DFT (r2SCAN) predicts that LaIrCuAl₅ (Imm2) has an imaginary dielectric function ε2 (interband only) at 3 eV of 13 and an imaginary dielectric function ε2 (interband only) at 5 eV of 8.6.
DFT (r2SCAN) gives Ca₃Ta₃VN₈ (R-3m) an imaginary dielectric function ε2 (interband only) at 3 eV of 7.2 and an imaginary dielectric function ε2 (interband only) at 5 eV of 4.9.